Calculated properties

r²SCAN predicts that Zr4ZnAs (P4/mcc) has a Zr-4d N(EF) per eV per Zr atom of 0.92, a Zn-3d N(EF) per eV per Zn atom of 0.027, an As-4s N(EF) per eV per As atom of 0.016 and an As-4p N(EF) per eV per As atom of 0.10.

derived from AMSET without the carriers' screening of phonons (r²SCAN's bands fitted to HSE06's, with spin-orbit coupling), and from the phonons' Boltzmann equation (r²SCAN) gives TaCu3Po4 (No. 215) (temperature: 300) an n-type zT_max at 900 K with κ_lat extrapolated from 300 K of 2.45.